DFT results

According to WC, ScTiS (P4/nmm) has a magnetic moment per atom of 0.16 μ_B/atom. At the r2SCAN level, Ce2Fe12P7 (P-6) shows a magnetic moment per atom of 0.01 μ_B/atom. According to r2SCAN, Gd2UO6 (P-3m1) has a magnetic moment per atom of 0.00 μ_B/atom. According to r²SCAN+U, Ce3BiO4 (P4/mmm) has a magnetic moment per atom of 0.27 μ_B/atom. At the HSE06 level, AgTaO3 (C2/c) shows a magnetic moment per atom of 0.00 μ_B/atom. At the r2SCAN level, CoAu2AlO4 (P2/m) shows a magnetic moment per atom of 0.00 μ_B/atom. At the PBEsol level, PdFe4 (C2/m) (using the PdNi4 cell parameters) shows a magnetic moment per atom of 2.04 μ_B/atom. At the r2SCAN level, Fe2Ni5Al (I4/mmm) shows a magnetic moment per atom of 0.99 μ_B/atom. According to r2SCAN, the (010) facet of SrCuCo2F8 (Cmmm) (7.2 Å thin film) (remark: doubtful) has a magnetic moment per atom of 0.58 μ_B/atom. At the LAK level, Co2MnSn (Fm-3m) shows a magnetic moment per atom of 1.49 μ_B/atom. Experimentally, Co2MnSn (Fm-3m) has a saturation moment per atom of 1.27 μB. At the r2SCAN level, Ti8Co3Ag (P4/mmm) shows a magnetic moment per atom of 0.14 μ_B/atom. At the PBEsol level, LiNi3 (Pm-3m) shows a magnetic moment per atom of 0.33 μ_B/atom. At the optB86b-vdW level, MnRu (Imma) shows a magnetic moment per atom of 1.63 μ_B/atom. At the r2SCAN level, Fe5CoGe2 (Pn-3m) shows a magnetic moment per atom of 1.68 μ_B/atom. According to MS0, AgCrP2S6 (P2/c) (remark: not the ground state) has a magnetic moment per atom of 0.30 μ_B/atom. According to HSEsol, the (100) facet of PuOBr (P4/nmm) (10.1 Å thin film) has a magnetic moment per atom of 1.67 μ_B/atom.